Simulation summary

FeS6F2 (P-1); r²SCAN+rVV10 and HSE06 (remark: has imaginary modes); optical permittivity ε_opt: 4.31; optical index n: 2.07; birefringence: 0.413; electronic zero-frequency reflectivity R(0): 0.122; electronic polarisability: 20.8 Å³ per formula unit; highest longitudinal-optic (LO) polar mode frequency: 553 cm⁻¹